Simulation summary

| compound | symmetry | system | experimental value | theory | remark | result |
|---|---|---|---|---|---|---|
| amorphous Si85Ba15 oxynitride with 52% N | - | - | - | r2SCAN+rVV10 | a learned potential made the glass | Cahill-Pohl minimum thermal conductivity at 300 K 1.1 W/(m K); Cahill-Pohl minimum thermal conductivity at high temperature 1.3 W/(m K); longitudinal speed of sound 6.52 km/s; transverse speed of sound 3.70 km/s |
| chromium titanium aluminum carbide | P63/mmc | - | - | r²SCAN | - | energy of formation -0.46 eV per atom |
| YRu2 | Fd-3m | - | - | r²SCAN | - | interband ε2 (3 eV) 12; interband ε2 (5 eV) 7.6 |
| titanium dioxide | - | O vacancy migration, anatase, 2+ charge state | - | RPA+ on r2SCAN's orbitals | not checked against measurements | migration barrier (one hop, over the shortest distance, 2.46 Å) 0.07 eV |
| CuTeF6 | Fm-3m | - | - | PBEsol | - | lowest optical phonon at the zone centre (negative if imaginary) 28.42 cm⁻¹ |
| Ca2Ni3Sn | R-3m | - | - | r²SCAN | - | energy of formation -0.25 eV per atom |
| Cd2P6O17 | P21/c | S substituting for O, 4e site at (0.45, 0.64, 0.58), most favorable growth conditions for the defect | - | r2SCAN with HSE06 band edges | By its imaginary polar vibration the perfect crystal would distort at 0 K, and these numbers are for the undistorted form | formation energy with Fermi level in mid gap 0.21 eV |
| TlSe-type thallium indium diselenide | - | - | a = 8.084, c = 6.844 Å (TlSe type, 298 K, X-ray powder diffraction) | MS2 | - | lattice constant a 8.073 Å; lattice constant c 6.850 Å |
| Sr2CaIrO6 | Fm-3m | 193Ir Mössbauer spectrum | - | r²SCAN | - | isomer shift against Ir metal (Ir) 1.25 mm/s |
| In2GeSe | I-42d | - | - | r2SCAN+rVV10 | - | band centre from the valence band top (filled shells, Ge 4p) -1.99 eV; electrons per atom (filled shells, Se 4p) 4.5; band centre from the valence band top (filled shells, Se 4p) -3.21 eV |
| Sr3B2S6 | C2/c | - | - | r²SCAN | without LO-TO splitting | top optical phonon 877 cm⁻¹ |
| EuBe13 | Fm-3c | - | - | r²SCAN | - | mean Bader charge (Eu) 1.25 e; mean Bader charge (Be) -0.10 e |